Sr7PdGa16Te16Se16 (P2) | HSEsol | net magnetization: 0.00 Bohr magnetons per atom
Ti2CuPd5 (I4/mmm), -3.6% biaxial strain in the (001) plane, other dimensions held | PBEsol (remark: doubtful: two programs disagree under PBEsol) | net magnetization: 0.10 Bohr magnetons per atom
CoAg3 (Pm-3m) | MN15-L (remark: doubtful) | net magnetization: 0.50 Bohr magnetons per atom
TiVO4 (C2/m) | r2SCAN | net magnetization: 0.17 Bohr magnetons per atom